Computed values

Crystal  Space group  Functional  Computed conduction band minimum relative to the small hole polaron level, with any spin-orbit correction to Eg [eV]
Rb2MgSnO4  I-4, tetragonal  derived from HSE06, and from the study of self-trapping (r2SCAN, with the carrier's self-interaction removed), with any spin-orbit correction  2.41